Simulation summary

crystal  symmetry  method  electronic specific heat coefficient [mJ/(mol K²)]
Al3Co3Ta2  P-4m2, No. 115  PBEsol+DMFT  35.520